First-principles data

Heusler Co2MnGa in Fm-3m, Au substituting for Mn, 1 in 8 by DFT (r2SCAN) => density of states within about 0.4 eV of the Fermi energy 0.759 states/eV per atom, spin polarisation near the Fermi level -9.55 %, maximum local spin moment 3.126 Bohr magnetons